First-principles data

trigonal Mo3RuBe8 [P3m1]
functional: r2SCAN
interband ε2 averaged over 800–2500 nm: 49

rhombohedral Sr3Au8Bi [R3m]
functional: r2SCAN
interband ε2 averaged over 800–2500 nm: 54

tetragonal Mg2NbRh4In [P4/mmm]
functional: r2SCAN
interband ε2 averaged over 800–2500 nm: 28

tetragonal Ca2InGa3Al4 [P-4m2]
functional: r2SCAN
interband ε2 averaged over 800–2500 nm: 23

orthorhombic Y3Pt2Si2 [Cmcm]
functional: r2SCAN
interband ε2 averaged over 800–2500 nm: 24

monoclinic La6Ir2AsSe3 [C2/m]
functional: r2SCAN+rVV10
interband ε2 averaged over 800–2500 nm: 14

monoclinic Cu2Au7Al2 [C2/m]
functional: r2SCAN
interband ε2 averaged over 800–2500 nm: 42

Y2RuCuC [P4/mmm]
functional: r2SCAN
interband ε2 averaged over 800–2500 nm: 22